Compound  Symmetry  Functional  Result
Ba3YIrO6  R-3c  DFT-r2SCAN  phonon contribution to the entropy (T = 50 K) 25 J/(mol K); phonon contribution to the entropy (T = 100 K) 85 J/(mol K); phonon contribution to the entropy (T = 200 K) 196 J/(mol K); phonon contribution to the entropy (T = 298 K) 282 J/(mol K); phonon contribution to the entropy (T = 600 K) 456 J/(mol K); phonon contribution to the entropy (T = 1000 K) 593 J/(mol K)
V2NiAs  P21/m, No. 11  PBEsol+DMFT  electronic specific heat coefficient C_el/T 12.276 mJ/(mol K²)